Computed values

When cubic AsMnMo (P-43m, cubic) is calculated with PBEsol+DMFT, the electronic heat capacity coefficient γ is 2.298 mJ/(mol K²).
When orthorhombic Au2Na2Zn (Immm, orthorhombic) is calculated with r2SCAN, the energy above hull is 4 meV/atom, the cohesive energy is 2.43 eV/atom, the states at Fermi level is 0.29 per eV per atom, the unenhanced Sommerfeld coefficient is 3.35 mJ/(mol K²), the density is 7.81 g/cm³ and the formation energy with spin-orbit coupling is -0.336 eV/atom.
We ran PBEsol+DMFT on rhombohedral Ni2PdPt (R-3m, rhombohedral) and found that its electronic heat capacity coefficient γ is 47.52 mJ/(mol K²).
When amorphous Zr68Al32 oxide is calculated with r²SCAN+rVV10 (remark: a learned potential made the glass), the vibrational entropy at 300 K is 2.06 k_B per atom and the zero-point energy is 74.6 meV/atom.